{"formula": "RbLu2ScO5", "sg": "P-6m2, No. 187", "xc": "r2SCAN+rVV10", "E_coh per atom [eV per atom]": 6.61}